According to DFT-r2SCAN, La₁₂Si₅Bi [Immm] has an elastic constant (C11) of 68.8 GPa, an elastic constant (C12) of 30.0 GPa, an elastic constant (C13) of 32.4 GPa, an elastic constant (C22) of 76.2 GPa, an elastic constant (C23) of 30.6 GPa and an elastic constant (C33) of 82.0 GPa. According to r2SCAN+rVV10, Pm-3m RuAl(100) on Fm-3m CrN(100) has a shortest distance across of 2.02 Å and an interface dipole of 0.70 eV.